Calculated properties

Compound  Space group  System  experimental value  Method  Remark  Result
SbOF  Pnma, #62  -  -  DFT (r2SCAN)  -  density 4.53 g/cc; E_coh 3.98 eV per atom
AlPN2  P-4m2, #115  -  -  DFT-PBEsol  -  density 3.328 g/cc; average nearest-neighbor distance 1.902 angstrom; cell length a 3.339 angstrom; unit cell dimension c 7.695 angstrom; ⟨dNN⟩ (P site, 4-fold coordination) 1.894 angstrom
TiHfC  R3m, #160  -  -  DFT-PBEsol  -  lowest ω_opt(Γ) (< 0 if imaginary) 212.7 1/cm; phonon resistivity ρph perpendicular to c at T = 300 K 21.86 μΩ-cm; c-axis resistivity due to electron-phonon scattering at 300 K 39.38 μΩ-cm; e-ph coupling constant 0.349; electronic mean free path at T = 300 K 5.737 nm
Cu2AlTi  P4mm, #99  -  -  DFT-PBEsol  -  density 6.255 g/cc; average nearest-neighbor distance 2.528 angstrom; cell length a 2.884 angstrom; unit cell dimension c 6.446 angstrom; ⟨dNN⟩ (Al site, 10-fold coordination) 2.698 angstrom
KInSe2  I4/mcm  -  -  r2SCAN+rVV10  -  energy change ΔE on giving off solid Se 1.54 eV per atom; weight loss as selenium in the first decomposition step 25.3 %
RaPdPb  P213  -  -  r2SCAN with spin-orbit coupling  -  average spin splitting at the Fermi level (r2SCAN) 93 meV
TlZr3  Pm-3m, #221  -  -  DFT (r2SCAN)  -  density 8.87 g/cc; E_coh 4.94 eV per atom; N(EF) 0.74 per eV per atom
Cs2TlBiF6  Fm-3m  -  -  DFT (r2SCAN)  -  density 5.62 g/cc; E_coh 3.70 eV per atom
zinc-blende GaSb  F-43m, #216  -0.75% equibiaxial strain in (110)  -  PBE+D3  -  strain-induced change in total energy 1.165 meV per atom; mean in-plane stress σ∥ (positive = tensile) -0.789 GPa
hcp Re  P63/mmc  -  density = 21.02 g/cm³ (at STP), a = 2.761, c = 4.458 Å (hcp, X-ray diffraction)  DFT-PBEsol  -  density 21.24 g/cc; average nearest-neighbor distance 2.731 angstrom; cell length a 2.751 angstrom; unit cell dimension c 4.442 angstrom; ⟨dNN⟩ (Re site, 12-fold coordination) 2.741 angstrom
Hg4B6O13  I-43m, #217  -  -  DFT (r2SCAN)  -  r2SCAN high-frequency relative permittivity 4.02
BaTl4S3  I4/mcm, #140  -  -  r2SCAN, averaged at 300 K  -  direction-averaged hole mass 0.30 m_0
In4TeSeS2  P3m1, #156  -  -  PET-OMAD-S+D3(BJ) (machine-learned potential)  -  lowest ω_opt(Γ) (< 0 if imaginary) 10.71 1/cm
Bi2In3  P-3m1, #164  -  -  r2SCAN+rVV10  -  enthalpy of formation 0.02 eV per atom
MoBr6Cl2  P2_1/m, #11  -  -  DFT (r2SCAN)  -  calculated energy band gap 0.22 eV
Cs3SbBr6  R-3c  -  -  r2SCAN+rVV10  -  net spin moment 0.00 Bohr magnetons per atom
ThCs2Br6  Fm-3m, #225  -  -  an optimally tuned hybrid (PBE-based, with a spin-orbit correction)  -  min. direct gap minus Eg (optimally tuned hybrid DFT) 0.00 eV
Sc2InB2N5  Immm  -  -  r2SCAN+rVV10  -  mean density of states in a window of roughly ±0.2 eV centred on EF 0.087 states/eV per atom
RhCo  P63/mmc  (10-10) surface, 9.1 Å film  -  WC  doubtful: it includes the strain energy of another functional's geometry  surface energy per unit area 2.44 J/m2
NbZr  P4/mmm, #123  -  -  PBEsol, Reuss's bound at 300 K  -  bulk modulus in the Reuss approximation at 300 K calculated with the PBEsol functional 117 GPa
NaCl-type YS  -  uniaxial [110] strain of +1%  -  DFT-PBEsol  -  electron-phonon resistivity at 300 K 19.9 μΩ-cm
Hf2ZrNbN4  I-4m2  -  -  WC  -  enthalpy of formation -1.99 eV per atom
SrCu2  I41/amd  -  -  linear response in PBEsol  -  dimensionless e-ph coupling constant 0.20
AlSiP3  Pnma, #62  -  -  DFT (r2SCAN)  -  max(⟨me*⟩, ⟨mh*⟩) 0.47 m_0
TaCsB2O6  P-62m, #189  -  -  DFT (r2SCAN)  -  net spin moment 0.00 Bohr magnetons per atom
Sn5AlSr2  P4/mmm, #123  -  -  DFT (r2SCAN)  -  hyperbolic bandwidth 0.00 eV; CIE 1976 a,b chroma 0.00; lightness L* 92; a* 0.00; b* 0.00; smallest principal value of ħω_p 6.00 eV
SbOI  P2_1, #4  -  -  DFT (r2SCAN)  -  calculated Kane energy at the minimum direct band gap 4.59 eV
Ba5Se3H2F10  P1, #1  -  -  evGW0 from r2SCAN  -  Eg^dir (evGW₀) 3.55 eV
TaZrTe6  Pm, #6  -  -  r2SCAN+rVV10  -  density 7.62 g/cc; energy relative to the most stable decomposition products 26 meV per atom; E_coh 4.23 eV per atom; N(EF) 0.25 per eV per atom
Sn2Ca3Ge3  Cmcm, #63  -  -  r2SCAN+rVV10  -  enthalpy of formation -0.53 eV per atom
SnGeSi2O8  Pmmm  +1% uniaxial strain along [010]  -  revPBE+D3(BJ)  -  hole eff. mass (directional harmonic avg.) 1.493 m_0
4H-Ag  P6_3/mmc, #194  -4.5% (0001) biaxial strain, out-of-plane dimension fixed  -  DFT-PBEsol  -  ρλ figure of merit for basal-plane transport 7.770 10⁻¹⁶ Ω m²; ρλ along the c-axis 8.534 10⁻¹⁶ Ω m²; mean in-plane stress σ∥ (positive = tensile) -18.35 GPa